Calculated properties

Crystal & Symmetry & Theory & Result \\
\hline
Sr2H3I & P-3m1 & r²SCAN & pressure coefficient of the band gap dE_g/dP 31.1 meV/GPa; theoretical V(dE_g/dV) -1.08 eV; theoretical slope of the minimum direct gap vs. ln(V/V$_0$) 0.28 eV; incompressibility K 34.7 GPa \\
Bi$_2$NiGaO$_6$ & R3 & r²SCAN+U & pressure coefficient of the band gap dE_g/dP -14.4 meV/GPa; theoretical V(dE_g/dV) 1.75 eV; theoretical slope of the minimum direct gap vs. ln(V/V$_0$) 0.49 eV; relative change in magnetic moment per unit volumetric strain, (dM/M)/(dV/V) 0.23; incompressibility K 122 GPa \\
CsYTe$_2$ & R$\bar{3}$m & r²SCAN+rVV10 & pressure coefficient of the band gap dE_g/dP -85.8 meV/GPa; theoretical V(dE_g/dV) 2.66 eV; theoretical slope of the minimum direct gap vs. ln(V/V$_0$) 1.18 eV; incompressibility K 31.0 GPa \\
FeRuO$_4$ & P2$_1$/c & r²SCAN+U & pressure coefficient of the band gap dE_g/dP -17.9 meV/GPa; theoretical V(dE_g/dV) 3.78 eV; theoretical slope of the minimum direct gap vs. ln(V/V$_0$) 5.00 eV; relative change in magnetic moment per unit volumetric strain, (dM/M)/(dV/V) 0.51; incompressibility K 210 GPa \\